Computed values

Within PBEsol, the (100) facet of tetragonal yttrium oxychloride (5.8 Å thick film) is found to have a surface ionization potential (IP) of 5.8 eV.
AuCu3-type ScIn3 (Pm-3m) was studied in r²SCAN, where its mean on-site force constant Φ_ii of Sc equals 71 N/m and its mean on-site force constant Φ_ii of In equals 70 N/m.